DFT results

r2SCAN gives CaGdPTe (space group R3m) a conventional cell volume (hexagonal axes) of 334.1 Å³, a number of formula units Z of 3 and a volume per atom of 27.84 Å³. MACE-MPA-0 (machine-learned potential) gives the samarium sulfide SmS2 (space group P2_1/c) a conventional cell volume (Z = 4) of 256.1 Å³. PET-OMat-S (machine-learned potential) gives the molybdenum zinc indium fluoride MoZnInF6 (space group P312) a conventional cell volume (9 atoms) of 161.6 Å³ and a volume per atom of 17.96 Å³. rev-vdW-DF2 predicts that Ge3C2 (space group Imm2) has a conventional cell volume (Z = 4) of 282.2 Å³. r2SCAN+rVV10 predicts that NpOBr (space group P4/nmm) has a conventional cell volume (6 atoms) of 118.6 Å³ and a volume per atom of 19.76 Å³. PBEsol predicts that the potassium aluminum oxide KAlO2 (space group P-3m1) has a conventional cell volume (4 atoms) of 44.97 Å³. WC predicts that the cesium potassium indium chloride Cs2KInCl4 (space group Cm) has a conventional cell volume of 587.6 Å³ and a number of atoms in the cell of 16. r2SCAN predicts that the thallium radium oxide TlRaO3 (space group I4/mcm) has a conventional cell volume of 327.4 Å³ and a number of formula units Z of 4. r2SCAN gives chalcopyrite CdSnAs2 (space group I-42d) a conventional cell volume of 453.9 Å³, a number of atoms in the cell of 16 and a volume per atom of 28.37 Å³. GAM gives TaW5Nb (space group Fmm2) a conventional cell volume of 460.5 Å³ and a number of atoms in the cell of 28. r2SCAN predicts that Sn2AsSe (space group R-3m) has a conventional cell volume (hexagonal axes, Z = 3) of 302.6 Å³. r2SCAN predicts that VMn4Co10Si5 (space group R-3m) has a conventional cell volume (hexagonal axes) of 658.2 Å³ and a number of atoms in the cell of 60. PBEsol gives BaSrGe2N4 (space group I-4) a conventional cell volume of 238.3 Å³ and a number of formula units Z of 2. PBEsol gives the copper cadmium gallium sulfide CuCd2GaS4 (space group I-42m) a conventional cell volume (16 atoms) of 342.8 Å³. PET-OMat-S (machine-learned potential) gives Rb2TeS2 (space group Cmc2_1) a conventional cell volume of 684.9 Å³ and a number of formula units Z of 4. PBEsol gives the chromium hafnium vanadium nitride Cr2HfVN4 (space group R3m) a conventional cell volume (hexagonal axes) of 221.4 Å³ and a number of atoms in the cell of 24. PBE predicts that VNbAsP (space group Imm2) has a conventional cell volume of 126.0 Å³ and a number of atoms in the cell of 8. PBE+D3 predicts that the aluminum gallium arsenide Al3GaAs4 (space group P-43m) has a conventional cell volume (8 atoms) of 185.4 Å³. r2SCAN predicts that the cesium magnesium cadmium germanide Cs4MgCdGe2 (space group C2/m) has a conventional cell volume of 673.3 Å³ and a number of atoms in the cell of 16. r2SCAN gives Nb2WVO8 (space group Cmm2) (remark: not the ground state) a conventional cell volume of 269.3 Å³ and a number of atoms in the cell of 24. PET-OMAD-S (machine-learned potential) gives marcasite FeS2 a conventional cell volume (6 atoms) of 77.98 Å³. BEEF-vdW gives MgLaAuZn intermetallic (space group Imm2) a conventional cell volume of 187.1 Å³ and a number of formula units Z of 2. SOGGA predicts that Hg2SeS (space group Cm) has a conventional cell volume (16 atoms) of 429.8 Å³. r2SCAN+SOC predicts that ZrTiSi (space group I4/mmm) has a conventional cell volume of 210.7 Å³ and a number of formula units Z of 4.